Computed values

| compound | symmetry | method | result |
|---|---|---|---|
| tetragonal Mg2SeTe | P4/mmm, no. 123 | DFT-PBEsol | cell volume V 92.48 Å³; number of formula units Z 1 |
| cubic Ag2NiSn | Fm-3m, no. 225 | DFT-r2SCAN | cell volume V (Z = 4) 268.2 Å³; volume per atom 16.76 Å³ |
| WCo3CuAl3 | P4mm | DFT-PBEsol | cell volume V (8 atoms) 100.2 Å³; volume per atom 12.53 Å³ |
| hexagonal zinc telluride | P6422, no. 181 | DFT-HSE06 | cell volume V (Z = 3) 156.8 Å³ |
| cubic lithium hexahydridoplatinate(IV) | Fm-3m, no. 225 | DFT-PBEsol | cell volume V (36 atoms) 286.4 Å³ |
| hexagonal NaCaAs | P-62m, no. 189 | DFT-HSE06 | cell volume V 219.8 Å³; number of atoms in the cell 9; volume per atom 24.42 Å³ |
| ZnSnN2 | P3m1 | DFT-PBEsol | cell volume V (Z = 1) 53.78 Å³ |
| monoclinic Sc2AlNbO7 | Cm, no. 8 | SevenNet-l3i5 (machine-learned potential) | cell volume V 297.0 Å³; number of atoms in the cell 22 |
| shandite-type Ni3Pb2Se2 | R-3m | DFT (LDA) | cell volume V (hexagonal axes) 364.8 Å³; number of formula units Z 3; volume per atom 17.37 Å³ |
| SbP5 | Cm | PET-OMAD-S (machine-learned potential) | cell volume V (12 atoms) 235.1 Å³ |
| rhombohedral silver antimony telluride | - | SevenNet-l3i5 (machine-learned potential) | cell volume V (hexagonal axes, Z = 3) 344.7 Å³ |
| hexagonal lithium antimonide | P63/mmc, no. 194 | DFT-PBE | cell volume V (8 atoms) 158.0 Å³ |
| tetragonal MgNi4Ag4 | I4/mmm, no. 139 | EAM (force field) | cell volume V (18 atoms) 276.7 Å³ |
| AgSrSF | P4/nmm | DFT-r2SCAN | cell volume V (8 atoms) 150.7 Å³; volume per atom 18.84 Å³ |
| KRbSnI6 | Pc | DFT-r2SCAN | cell volume V 786.5 Å³; number of atoms in the cell 18 |
| tetragonal pentavanadium trisilicide | I4/mcm, no. 140 | PET-OMAD-S (machine-learned potential) | cell volume V 405.3 Å³; number of atoms in the cell 32 |